Computed values

When GeSb₂Te₄ [No. 160] is calculated with vdW-DF-cx, the density is 6.47 g/cm³ and the energy above competing phases is 12 meV/atom. In experiments on GeSb2Te4 (stable, layered, R-3m), the density is 6.467 g/cm³ (calculated from lattice parameters).
We ran HSE06 hybrid DFT on La₇Ta₈VO₈N₁₆ [No. 1] and found that its density is 8.94 g/cm³ and its energy above competing phases is 92 meV/atom.